First-principles data

According to r2SCAN, VTa5 (P4/mmm, #123) (uniaxial strain ∥ [110]: +1.5%) has a lowest optical phonon at the zone centre (negative if imaginary) of 54.13 cm⁻¹.

According to rVV10, Mo3TiS2Se6 (P3m1, #156) has a lowest optical phonon at the zone centre (negative if imaginary) of 15.43 cm⁻¹.

According to PET-OMat-S (machine-learned potential), SnYCd2N (P4/mmm, #123) has a lowest optical phonon at the zone centre (negative if imaginary) of -28.38 cm⁻¹.

According to PBEsol, 9R-barium ruthenate (R-3m, #166) (applied [1-100]–[11-20] shear of +3.6%) has a lowest optical phonon at the zone centre (negative if imaginary) of 52.35 cm⁻¹.